DFT results

| Crystal | Symmetry | Case | Method | Remark | Conduction-band effective mass [m0] |
|---|---|---|---|---|---|
| RaScF5 | Cmcm | - | r2SCAN meta-GGA | - | 7.20 |
| In₂Sn₂S₅ (indium tin sulfide) | No. 12 | - | r2SCAN+rVV10 | - | 0.42 |
| Ge(SO₄)₂ | No. 15 | - | r2SCAN+rVV10 | - | 0.97 |
| CsAg₃Ca₄F₁₂ (cesium silver calcium fluoride) | No. 204 | - | r2SCAN meta-GGA | - | 0.63 |
| In₃AsTeSe₂ | No. 8 | - | r2SCAN+rVV10 | - | 0.12 |
| Cs2AuICl6 | I4/mmm | - | r2SCAN+rVV10 | - | 0.25 |
| GaAsO₄ | No. 109 | - | r2SCAN meta-GGA | - | 0.27 |
| RbCr₃S₅ (rubidium chromium sulfide) | No. 12 | - | r2SCAN meta-GGA | - | 3.10 |
| Ca₃ZnO₄ (calcium zinc oxide) | No. 139 | - | DFT (PBEsol) | - | 0.37 |
| InGa5NP4As | R3 | - | HSE06 hybrid DFT | - | 0.11 |
| InAl5P6 | C222 | -2.25% biaxial strain in the (001) plane | DFT (PBEsol) | - | 0.34 |
| K₄Pu₃ZrO₁₂ (potassium plutonium zirconium oxide) | No. 229 | - | r2SCAN meta-GGA | - | 29.00 |
| RbK₂LuBr₆ (rubidium potassium lutetium bromide) | No. 146 | - | HSE06 hybrid DFT | - | 0.38 |
| CaAl2Ga2O7 | P-1 | - | r2SCAN meta-GGA | - | 0.41 |
| PbSnS2 | Amm2 | +2% biaxial strain in the (001) plane, other dimensions held | r2SCAN meta-GGA | doubtful: the k-points may have missed a band edge, or a crossing of bands | 0.23 |
| PbMn(PO₄)₂ | No. 12 | - | r2SCAN+U | - | 5.10 |